First-principles data

According to DFT-r2SCAN, EuNiH<sub>3</sub> (Pm-3m, #221) has an electrons per atom (filled shells, Eu 5d) of 1.7, a band centre from the Fermi level (filled shells, Eu 5d) of -4.75 eV, an electrons per atom (filled shells, Eu 4f) of 6.9, a band centre from the Fermi level (filled shells, Eu 4f) of -0.24 eV, an electrons per atom (filled shells, Ni 3d) of 8.9 and a band centre from the Fermi level (filled shells, Ni 3d) of -1.99 eV.
According to DFT-r2SCAN, Ca<sub>8</sub>Ir<sub>2</sub>In (C2, #5) has an electrons per atom (filled shells, Ir 5d) of 8.9, a band centre from the Fermi level (filled shells, Ir 5d) of -1.92 eV, an electrons per atom (filled shells, In 5s) of 1.7, a band centre from the Fermi level (filled shells, In 5s) of -5.39 eV, an electrons per atom (filled shells, In 5p) of 3.5 and a band centre from the Fermi level (filled shells, In 5p) of -1.30 eV.
At the DFT-r2SCAN level, Zn4Al3 (C2/m) shows an electrons per atom (filled shells, Zn 3d) of 10, a band centre from the Fermi level (filled shells, Zn 3d) of -7.96 eV, an electrons per atom (filled shells, Al 3p) of 2.7 and a band centre from the Fermi level (filled shells, Al 3p) of -4.22 eV.
According to DFT-r2SCAN, Ti<sub>4</sub>In<sub>5</sub>Al (P4/m, #83) has an electrons per atom (filled shells, Ti 3d) of 3.0, a band centre from the Fermi level (filled shells, Ti 3d) of -1.31 eV, an electrons per atom (filled shells, In 5s) of 1.1, a band centre from the Fermi level (filled shells, In 5s) of -6.12 eV, an electrons per atom (filled shells, In 5p) of 2.3 and a band centre from the Fermi level (filled shells, In 5p) of -3.47 eV.
According to DFT-r2SCAN, Ag<sub>8</sub>Zn<sub>4</sub>Bi (I4/mmm, #139) has an electrons per atom (filled shells, Ag 4d) of 9.9, a band centre from the Fermi level (filled shells, Ag 4d) of -5.00 eV, an electrons per atom (filled shells, Zn 3d) of 10, a band centre from the Fermi level (filled shells, Zn 3d) of -7.74 eV, an electrons per atom (filled shells, Bi 6s) of 2.0 and a band centre from the Fermi level (filled shells, Bi 6s) of -10.95 eV.
According to DFT-r2SCAN, LiTe2F9 (P-1) has an electrons per atom (filled shells, Te 5s) of 1.6, a band centre from the valence band top (filled shells, Te 5s) of -7.59 eV, an electrons per atom (filled shells, Te 5p) of 1.5, a band centre from the valence band top (filled shells, Te 5p) of -4.69 eV, an electrons per atom (filled shells, F 2p) of 5.6 and a band centre from the valence band top (filled shells, F 2p) of -3.13 eV.
According to DFT-r2SCAN, KCu<sub>2</sub>VSe<sub>4</sub> (Ama2, #40) has an electrons per atom (filled shells, Se 4p) of 4.7 and a band centre from the valence band top (filled shells, Se 4p) of -3.02 eV.
According to DFT-r2SCAN, RhIrZn<sub>4</sub>Si<sub>2</sub> (P-6m2, #187) has an electrons per atom (filled shells, Si 3p) of 3.3 and a band centre from the Fermi level (filled shells, Si 3p) of -4.26 eV.